According to HSE, monoclinic Mg2Nb2O7 (C2/m) has a strongest Raman line above 50 cm⁻¹ in HSE06 of 905 cm⁻¹, a scattering efficiency of the strongest Raman line above 50 cm⁻¹ in HSE06 of 185.3 10⁻⁹ per cm and steradian, a scattering efficiency of all the Raman lines above 50 cm⁻¹, longitudinal ones aside, in HSE06 of 438.9 10⁻⁹ per cm and steradian, a share of the strongest Raman line in the spectrum's area, in HSE06 of 42 % and a highest vibration at Γ, without the longitudinal shift, in HSE06 of 937 cm⁻¹.